Computed values

r2SCAN meta-GGA run on ScZn11Si (space group C2/m) finished: V/N = 15 A^3/atom
r2SCAN meta-GGA run on Co6Fe6Y2P7 (space group P-6) finished: V/N = 12 A^3/atom
r2SCAN meta-GGA run on Al6Co5Fe5Si4 (space group I-4) finished: V/N = 11 A^3/atom
r²SCAN-L run on Cd2AsI (space group I-42d) finished: V/N = 34 A^3/atom